HSE06 run on AgLuSe2 (space group Pnma) finished: magnetic moment = 0.00 μB per formula unit
PBE+U run on Ru2VO6 (space group C2/c) (remark: another spin order may be lower) finished: magnetic moment = 1.3 μB per formula unit
PBEsol run on AlBe2MnNb2 (space group Cmcm) finished: magnetic moment = 0.00 μB per formula unit
BEEF-vdW run on Fe2Pt5Co (space group I4/mmm) (remark: another spin order may be lower) finished: magnetic moment = 10.16 μB per formula unit
r²SCAN run on SnFe3Mg2 (space group R-3m) finished: magnetic moment = 0.00 μB per formula unit
r²SCAN run on EuFe4P12 (space group Im-3) finished: magnetic moment = 5.21 μB per formula unit
r²SCAN run on W4YLa3B16 (space group Pm) finished: magnetic moment = 0.00 μB per formula unit
PBE+U run on CeLaO2Te (space group I4mm) finished: magnetic moment = 1.00 μB per formula unit
optB86b-vdW run on Tl3In2F7 (space group P1) finished: magnetic moment = 0.00 μB per formula unit
r²SCAN run on Si2BAs (space group P-4) finished: magnetic moment = 0.00 μB per formula unit
r²SCAN+rVV10 run on ZrP2Se6 (space group R3) finished: magnetic moment = 0.00 μB per formula unit
r²SCAN run on AlZnON (space group Pmc2_1) finished: magnetic moment = 0.00 μB per formula unit
r²SCAN run on OsV5Ge2 (space group P-4m2) finished: magnetic moment = 0.00 μB per formula unit
r²SCAN run on ScPt2KO6 (space group P-31m) finished: magnetic moment = 0.00 μB per formula unit
r²SCAN run on BiZn2CuNi2 (space group P4/nmm) finished: magnetic moment = 0.00 μB per formula unit
r²SCAN run on Li4(PO4)F (space group Cc) finished: magnetic moment = 0.00 μB per formula unit
PBEsol run on NiCu3Cs4As4 (space group P1) finished: magnetic moment = 0.42 μB per formula unit
PBEsol run on AlTiBi2O6 (space group Amm2) finished: magnetic moment = 0.45 μB per formula unit
r²SCAN run on MgSr3Sb2O9 (space group P-3m1) finished: magnetic moment = 0.00 μB per formula unit
vdW-DF2 run on Pd2MnSn (space group Fm-3m) finished: magnetic moment = 4.23 μB per formula unit
r²SCAN run on Zn3Ru (space group Pm-3m) finished: magnetic moment = 0.00 μB per formula unit
LDA (VWN) run on Mn2TiO6 (space group P-31m) (remark: not the ground state) finished: magnetic moment = 6.00 μB per formula unit
BLYP run on double perovskite strontium copper tungstate (remark: doubtful: the run may have ended in a false, metastable or unconverged electronic or spin state) finished: magnetic moment = 0.00 μB per formula unit
r²SCAN run on Fe5Co9NiSi5 (space group Pmn21) (remark: the magnetic order is undecided) finished: magnetic moment = 28.88 μB per formula unit